Calculated properties

When Y2Mg15Zn2 [#166] is calculated with DFT (r2SCAN), the electrons outside the atoms per formula unit is 14.47. When PtTe2 [#186] is calculated with RPA@r²SCAN, the energy relative to the octahedral (1T) structure is 12.26 meV/atom. We ran DFT (r2SCAN) on ScAuAl2 [#63] and found that its field gradient Vzz (Sc) is -2.44 ×10²¹ V/m², its field gradient's asymmetry (Sc) is 0.63, its quadrupole coupling size (Sc) is 13.0 MHz and its highest NQR line (Sc) is 2.67 MHz. We ran DFT (r2SCAN) on Pd2AuSn2 [P3m1] and found that its reflectance (450 nm) is 53 %, its reflectance (550 nm) is 63 %, its reflectance (633 nm) is 67 % and its reflectance (650 nm) is 67 %. We ran r²SCAN+rVV10 on Ac2SiCl2 [#164] and found that its theoretical least direct gap is 0.81 eV and its theoretical band gap with spin-orbit coupling is 0.71 eV. When Sr2LaTaO6 [#12] is calculated with DFT (r2SCAN), the elastic constant (C46) is -12.2 GPa. When the (001) surface of TaSe3 [P21/m] (ending in Se over Se and Se) is calculated with r²SCAN+rVV10, the tensile surface stress averaged over directions is 0.6 N/m. We ran r²SCAN+D4 on ordered GeSe0.875S0.125 [#2] and found that its density is 5.12 g/cm³ and its energy above competing phases is 20 meV/atom. We ran DFT (r2SCAN) on Nb3Zn3C [#227] and found that its permittivity at 633 nm (ε1) is 4.7 and its permittivity at 633 nm (ε2) is 22. When SnSi2O6 [C2/c] is calculated with DFT (r2SCAN), the mean Bader charge (Sn) is 2.67 e, the mean Bader charge (Si) is 3.35 e and the mean Bader charge (O) is -1.56 e. We ran DFT (r2SCAN) on SrRhPdAs2 [#119] and found that its interband ε2 (0.5 eV) is 60, its interband ε2 (0.75 eV) is 30, its interband ε2 (1 eV) is 15, its interband ε2 (1.25 eV) is 14, its interband ε2 (1.5 eV) is 14 and its interband ε2 (2 eV) is 10. When UAl2 [Fd-3m] (+2% uniaxial strain along [001]) is calculated with DFT (r2SCAN), the density of states within about 0.2 eV of the Fermi level is 1.417 states/eV per atom, the spin polarisation near the Fermi level is 61.33 % and the largest spin moment on one atom is 2.550 μB. When RbOCN [#46] is calculated with TASK, the theoretical excess of the least direct gap over the band gap in TASK is 0.07 eV. When B2 NdHg(100) on an orthorhombic CsCuO(110) substrate is calculated with r²SCAN+rVV10 with HSE06 band edges (remark: this method failed a lab check: a barrier's change between two metals on one substrate; 4f levels left out), the electron barrier is 0.29 eV and the hole barrier is 1.90 eV. When ordered MgSn0.5Si0.5P2 [#82] (300 K) is calculated with DFT (r2SCAN), the median free path (heat carriers) is 220 nm, the median speed (heat carriers) is 3.1 km/s and the median lifetime (heat carriers) is 64 ps. When YPaS4 [#12] (300 K) is calculated with r²SCAN+rVV10, the cubic forces at classical thermal displacements percent of harmonic is 18, the four phonon percent of heat carrying phonons scattering is 13 and the tunnelling percent of conductivity is 1. We ran DFT (PBEsol) on Mg3Zr2TiN6 [C2/m] and found that its static dielectric constant is 143.4. We ran hybrid DFT (HSE06) on PdPt4Te8 [#166] and found that its theoretical band gap is 0.00 eV. When Y2NiCu3Al4 [#115] is calculated with DFT (r2SCAN), the states at the Fermi level per eV per atom of its element (Y 4d) is 0.92, the states at the Fermi level per eV per atom of its element (Ni 3d) is 0.66, the states at the Fermi level per eV per atom of its element (Cu 3d) is 0.11 and the states at the Fermi level per eV per atom of its element (Al 3p) is 0.45. When RbBa3BiO6 [#167] is calculated with DFT (r2SCAN), the electron density of states mass is 0.54 m_e, the effective density of conduction states at 300 K is 9.9e+18 per cm³, the distance to the next conduction band is 0.74 eV, the hole mass is 6.1 m_e, the hole density of states mass is 9.7 m_e and the effective density of valence states at 300 K is 7.5e+20 per cm³. We ran r²SCAN + spin-orbit coupling on holes in K4SrU3O12 [Im-3m] and found that its Seebeck coefficient at 900 K (doping 1e+18 per cm³) is 734 μV/K, its Seebeck coefficient at 900 K (doping 1e+19 per cm³) is 536 μV/K, its Seebeck coefficient at 900 K (doping 1e+20 per cm³) is 338 μV/K and its Seebeck coefficient at 900 K (doping 1e+21 per cm³) is 147 μV/K. We ran DFT (r2SCAN) on the La2Ni2In (110) surface [#127] (outermost layer a half layer of La, subsurface 2 In and, on the other side, outermost layer a half layer of La, subsurface Ni) and found that its mean surface energy is 1.08 J/m² and its mean tensile surface stress averaged over directions is 0.9 N/m. When the CsPO2S (001) surface [#2] (outermost layer S, subsurface Cs, from the bulk band edges) is calculated with hybrid DFT (HSE06), the surface electron affinity is 0.74 eV. When BaIrF6 [#148] is calculated with DFT (r2SCAN), the formation energy is -2.66 eV/atom.